Simulation summary

With LDA, we obtain for B2PN (I-42d) a S-wave velocity of the polycrystalline material of 8.388 km/s and an elastic Debye temperature θD of 1352 K.
Calculations on Y2VNi9 (#123) with r²SCAN yield an Y 4d orbital occupancy per atom of 2.6, an occupied Y 4d band center relative to the Fermi level of -2.68 eV, a V 3d orbital occupancy per atom of 3.9, an occupied V 3d band center relative to the Fermi level of -2.71 eV, a Ni 3d orbital occupancy per atom of 8.9 and an occupied Ni 3d band center relative to the Fermi level of -1.79 eV.
Calculations on Mg2Mn2S3Se (R3m) with PET-OMat-S (machine-learned potential) (remark: not the ground state) yield an enthalpy of formation of -0.95 eV per atom.
Calculations on CaSiTeO6 (#149) with r²SCAN yield an electron Fröhlich parameter αe of 2.11, an electron-polaron binding energy Eb of 160 meV, an electron polaron effective mass of 0.87 m_e and an average energy of the polar longitudinal-optic modes of 74 meV.
With MEAM (force field), we obtain for Pt2Al (#62) (biaxial ε∥ = +1.5%, (100) plane) an energy relative to the unstrained structure of 6.975 meV/atom and an average in-plane stress (tensile positive) of 5.140 GPa.
With r²SCAN, we obtain for V6InSi (#200) a density of states at the Fermi energy of 1.34 per eV per atom.
With r²SCAN, we obtain for Zr6IrAu (I4/mmm) a Zr 4d projected DOS at the Fermi level (states/eV per Zr atom) of 0.71, an Ir 5d projected DOS at the Fermi level (states/eV per Ir atom) of 0.20 and an Au 5d projected DOS at the Fermi level (states/eV per Au atom) of 0.044.
Calculations on NiMn(SeO4)2 (#164) with r2SCAN+U yield a modulus of elasticity in shear of 31.0 GPa, an E-modulus of 84.0 GPa, a Poisson's ratio of 0.35, a crystal density of 4.30 g/cm3, an inverse volume compressibility of 90.2 GPa and a universal anisotropy factor AU of 1.4.